Calculated properties

At the r2SCAN level, Ni3V2O8 in No. 64 shows a crystal elongation from the Wulff construction of 1.07, an equilibrium morphology flatness of 1.029, a relative area of the most exposed facet family in the Wulff construction of 35 %, an area-averaged γ of the equilibrium crystal shape (ECS) of 1.09 J m⁻², a formation energy E_f of 5 nm NPs of -1.880 eV per atom and a sphericity (Wulff construction) of 0.95.